With r2SCAN meta-GGA, we obtain for Al<sub>2</sub>ScZr<sub>2</sub> (P4/mbm, No. 127) an absorptive part of the interband relative permittivity at 3 eV of 11 and an absorptive part of the interband relative permittivity at 5 eV of 9.1. Calculations on NbSbSn (Fmmm, No. 69) with r2SCAN meta-GGA yield an absorptive part of the interband relative permittivity at 3 eV of 23 and an absorptive part of the interband relative permittivity at 5 eV of 13. With r2SCAN+rVV10, we obtain for Bi<sub>3</sub>Pd<sub>4</sub>SnSr<sub>2</sub> (P-4m2, No. 115) an absorptive part of the interband relative permittivity at 0.5 eV of 73, an absorptive part of the interband relative permittivity at 0.75 eV of 46, an absorptive part of the interband relative permittivity at 1 eV of 25, an absorptive part of the interband relative permittivity at 1.25 eV of 18, an absorptive part of the interband relative permittivity at 1.5 eV of 15 and an absorptive part of the interband relative permittivity at 2 eV of 6.8. With r2SCAN meta-GGA, we obtain for LaPdSi<sub>2</sub>Zn (I-4m2, No. 119) an absorptive part of the interband relative permittivity at 3 eV of 16 and an absorptive part of the interband relative permittivity at 5 eV of 8.9. Calculations on AuGe<sub>2</sub>In<sub>3</sub>Yb<sub>3</sub> (P-62m, No. 189) with r2SCAN meta-GGA yield an absorptive part of the interband relative permittivity at 0.5 eV of 46, an absorptive part of the interband relative permittivity at 0.75 eV of 43, an absorptive part of the interband relative permittivity at 1 eV of 21, an absorptive part of the interband relative permittivity at 1.25 eV of 18, an absorptive part of the interband relative permittivity at 1.5 eV of 31 and an absorptive part of the interband relative permittivity at 2 eV of 27. With r2SCAN meta-GGA, we obtain for GaMg<sub>2</sub>Zn<sub>3</sub> (Cm, No. 8) an absorptive part of the interband relative permittivity at 0.5 eV of 31, an absorptive part of the interband relative permittivity at 0.75 eV of 31, an absorptive part of the interband relative permittivity at 1 eV of 42, an absorptive part of the interband relative permittivity at 1.25 eV of 46, an absorptive part of the interband relative permittivity at 1.5 eV of 34 and an absorptive part of the interband relative permittivity at 2 eV of 35. With r2SCAN meta-GGA, we obtain for CdRh<sub>3</sub>Zr<sub>2</sub> (P-3m1, No. 164) an absorptive part of the interband relative permittivity at 0.5 eV of 50, an absorptive part of the interband relative permittivity at 0.75 eV of 25, an absorptive part of the interband relative permittivity at 1 eV of 23, an absorptive part of the interband relative permittivity at 1.25 eV of 19, an absorptive part of the interband relative permittivity at 1.5 eV of 21 and an absorptive part of the interband relative permittivity at 2 eV of 16. With r2SCAN meta-GGA, we obtain for BaMg<sub>6</sub>Sr<sub>6</sub> (Immm, No. 71) an absorptive part of the interband relative permittivity at 3 eV of 3.8 and an absorptive part of the interband relative permittivity at 5 eV of 1.9.